Na2HoMoO4(PO4) (space group Ibca, orthorhombic) by r²SCAN → electrons per atom (filled shells, O 2p) 4.9, band centre from the valence band top (filled shells, O 2p) -1.86 eV
TiPdNiSn (space group F-43m), (110) surface, 8.8 Å film by DFT-LDA (remark: doubtful: it includes the strain energy of another functional's geometry) → surface energy 1.62 J/m²
AgZn3InS5 (space group P1), Li on Zn's site, site 1a at 0.5 0.34 0.01, in the growth that favours it most by r2SCAN with HSE06 band edges (remark: further charges may be stable) → formation energy with Fermi level at valence band top (charge +1) 1.51 eV, formation energy with Fermi level at valence band top (charge 0) 1.00 eV, formation energy with Fermi level at valence band top (charge -1) 1.26 eV
TlCuPu2Se4 (space group Cmcm, orthorhombic) by r2SCAN+rVV10 → hole mass (along c) 1.4 m_e, hole mass (along a) 1.5 m_e
NiPtBi (space group P-3m1, trigonal) by r2SCAN+rVV10 → site moments (Ni) 0.42 μB
Ni2RuPt3 (space group Cmmm) by r²SCAN → electrons per atom (filled shells, Ni 3d) 8.7, band centre from the Fermi level (filled shells, Ni 3d) -1.99 eV, electrons per atom (filled shells, Ru 4d) 7.2, band centre from the Fermi level (filled shells, Ru 4d) -3.11 eV, electrons per atom (filled shells, Pt 5d) 8.9, band centre from the Fermi level (filled shells, Pt 5d) -3.94 eV
NASICON-type AgHf2(PO4)3 by r²SCAN → percent change of axes for 1 percent of volume (a) 0.26, percent change of axes for 1 percent of volume (c) 0.48
CuZnGa3 (space group C2/m, monoclinic) by r²SCAN → quadrupole coupling size (Zn) 12.4 MHz, highest NQR line (Zn) 3.41 MHz
Y3RhPt2GaSn2 (space group Amm2) by r²SCAN → volume 20.7 Å³ per atom
SrIr3Zn2 (space group P6/mmm) by SevenNet-0 (machine-learned potential) (remark: without LO-TO splitting) → highest zone-center phonon frequency 196 cm⁻¹
Sr3Nb2CS4 (space group Cmmm, orthorhombic) by r²SCAN → calculated band gap 0.00 eV
Y2Ga (space group Pnma) by r²SCAN → Curie temperature 341 K, mean field temperature 424 K, Curie Weiss temperature 424 K, magnon bandwidth 281 meV
CaLa5N6 (space group C2/m, monoclinic) by r²SCAN → plasma frequency 2.52 eV, rms Fermi velocity 4.77 ×10⁵ m/s, resistivity times mean free path 39.2 ×10⁻¹⁶ Ω m², lowest plasma frequency 0.40 eV, highest plasma frequency 4.33 eV, resistivity times mean free path along best axis 13.7 ×10⁻¹⁶ Ω m²
Cs2MnVS4 (space group Fddd) by r2SCAN+rVV10 → field gradient Vzz (S) 0.69 ×10²¹ V/m², field gradient's asymmetry (S) 0.29, quadrupole coupling size (S) 1.15 MHz, highest NQR line (S) 0.585 MHz
Sr2Cu(AsO4)2 (space group C2/m, monoclinic) by GGA-PBEsol → density 4.33 g/cm³, energy above competing phases 33 meV/atom
Y3Cu2Zn4 (space group C2/m, monoclinic) by r²SCAN → mean Bader basin volume (Y) 16.2 Å³, mean Bader basin volume (Cu) 20.8 Å³, mean Bader basin volume (Zn) 21.1 Å³